DFT results

Q: What does SevenNet-l3i5 (machine-learned potential) give for tetragonal Sn2SSe (P4/nmm)?
A: The unit cell volume (8 atoms) is 210.9 Å³.

Task: estimate the DFT-HSE06 result for tetragonal Al2Ni3CuHf2 (P-4m2).
Answer: volume of the conventional unit cell 112.9 Å³ and number of formula units Z 1

Q: What does r²SCAN+U give for monoclinic Fe2Cu2Ge4O13 (P21/m)?
A: The conventional cell volume is 502.3 Å³ and the number of atoms in the cell is 42.

Task: estimate the DFT-r2SCAN result for orthorhombic Sn2InAu4Sb (Pmm2).
Answer: unit cell volume (Z = 1) 176.0 Å³ and volume per atom 22.00 Å³

Q: What does DFT-r2SCAN give for tetragonal AlGaTa2 (P4mm)?
A: The unit cell volume is 67.00 Å³ and the number of formula units Z is 1.

Task: estimate the PET-OMat-S (machine-learned potential) result for TaVSn2 (I4mm).
Answer: unit cell volume (Z = 2) 170.3 Å³ and volume per atom 21.29 Å³

Task: estimate the MACE-MPA-0 (machine-learned potential) result for trigonal ZrSc2Sr3O9 (P-3m1).
Answer: cell volume (Z = 1) 214.3 Å³

Task: estimate the DFT (LDA) result for tetragonal HgNa2O2 (I4/mmm).
Answer: unit cell volume (10 atoms) 142.3 Å³ and volume per atom 14.23 Å³

Task: estimate the HISS result for tetragonal PbCdBe2Se4 (I-4).
Answer: unit cell volume (16 atoms) 377.5 Å³

Task: estimate the r²SCAN+rVV10 result for monoclinic Rb2Ge2S5 (C2/c).
Answer: cell volume V 2046 Å³, number of formula units Z 8 and volume per atom 28.41 Å³

Task: estimate the MS2 result for Pb3GeO8 (R-3).
Answer: unit cell volume (hexagonal axes) 426.3 Å³, number of formula units Z 3 and volume per atom 11.84 Å³

Q: What does DFT-r2SCAN give for monoclinic CSi3 (P2/m)?
A: The conventional cell volume is 120.0 Å³ and the number of formula units Z is 2.

Q: What does DFT-r2SCAN give for Pt5Se4 (P21/c)?
A: The unit cell volume is 338.0 Å³ and the number of atoms in the cell is 18.

Q: What does r²SCAN+U give for MgFeF4 (C2/c)?
A: The unit cell volume (Z = 4) is 268.6 Å³ and the volume per atom is 11.19 Å³.

Q: What does DFT-PBEsol give for β-brass (ZnCu) (Pm-3m)?
A: The cell volume V (2 atoms) is 24.75 Å³.

Q: What does DFT-PBE give for tetragonal HgMg2SeTe2 (I-4m2)?
A: The unit cell volume (Z = 2) is 390.5 Å³.

Q: What does DFT-r2SCAN give for Co2GaGe (Pmn21)?
A: The conventional cell volume (Z = 2) is 105.3 Å³.

Task: estimate the PBEsol+U+D3 result for rhombohedral Cu3AgO2 (R-3m).
Answer: volume of the conventional unit cell (hexagonal axes, Z = 3) 246.6 Å³ and volume per atom 13.70 Å³

Q: What does DFT (LDA) give for tetragonal GaV2 (I4/mmm)?
A: The cell volume is 79.00 Å³ and the number of formula units Z is 2.

Q: What does DFT-r2SCAN give for trigonal HgCdS2 (P3m1)?
A: The unit-cell volume is 103.3 Å³ and the number of formula units Z is 1.

Q: What does r²SCAN+rVV10 give for monoclinic Ga2InSe3S (Cc)?
A: The volume of the conventional unit cell is 1456 Å³ and the number of atoms in the cell is 56.

Task: estimate the DFT-PBEsol result for trigonal Cd2OS (P3m1).
Answer: unit cell volume 81.10 Å³ and number of formula units Z 1

Q: What does DFT-PBEsol give for tetragonal MgPt2Zr (P42/mmc)?
A: The unit-cell volume is 273.6 Å³ and the number of formula units Z is 4.

Q: What does r²SCAN+U give for tetragonal TiPaCr2O8 (I-4m2)?
A: The conventional cell volume is 287.0 Å³, the number of atoms in the cell is 24 and the volume per atom is 11.96 Å³.